| compound | space group | case | functional | linear specific heat coefficient γ [mJ/(mol K²)] |
|---|---|---|---|---|
| MnFe2Pt3 | P2/m | on the lattice of MnFe2Ni3 | PBEsol+DMFT | 35.730 |
| Hf3MoW2N6 | #155 | - | PBEsol+DMFT | 13.04 |
| Ti3Te | #221 | - | PBEsol+DMFT | 17.264 |
| Ta3NbW2C3 | P3m1 | - | PBEsol+DMFT | 8.298 |
| ZrTi5N6 | #164 | - | PBEsol+DMFT | 13.40 |
| Hf3NbCo2 | #123 | - | PBEsol+DMFT | 11.502 |
| cubic perovskite BaMoO3 | Pm-3m | +1% uniaxial strain along [001] | PBEsol+DMFT | 8.535 |
| (111)-oriented Hf2Co6B surface | #225 | 12.9 Å thick layer | PBEsol+DMFT | 48.357 |
| ZrNiGe | #129 | - | PBEsol+DMFT | 4.950 |
| TiPdSi | #187 | at the lattice parameters of ScPdSi | PBEsol+DMFT | 8.775 |
| WTi | Fd-3m | - | PBEsol+DMFT | 8.640 |
| (110)-oriented TiNbWAl surface | #99 | 6.9 Å thick layer | PBEsol+DMFT | 9.152 |
| WV4 | #87 | biaxial ε_∥ = -1%, (001) plane | PBEsol+DMFT | 20.645 |
| (100)-oriented BaNiZnAs2 surface | #119 | 4.1 Å thick layer | PBEsol+DMFT | 9.270 |
| BaCuSO | #47 | [001] axis strained uniaxially by -1.5% | PBEsol+DMFT | 4.392 |
| VMo2TaS8 | Pmm2 | - | PBEsol+DMFT | 13.33 |
| CoNi5 | #187 | - | PBEsol+DMFT | 112.98 |
| Cr2CoGe | #216 | - | PBEsol+DMFT | 32.432 |
| Ti3Mo2Co | #123 | - | PBEsol+DMFT | 19.854 |
| LaY2Co2B2C3 | #139 | - | PBEsol+DMFT | 19.07 |
| Ni2AgSn | #40 | under 4 GPa | PBEsol+DMFT | 9.044 |
| Ca2CrP3 | #2 | - | PBEsol+DMFT | 7.626 |
| (001)-oriented TaCo2B4 surface | #71 | 6.2 Å thick layer | PBEsol+DMFT | 16.443 |
| corundum-type V2O3 | #167 | - | PBEsol+DMFT | 79.20 |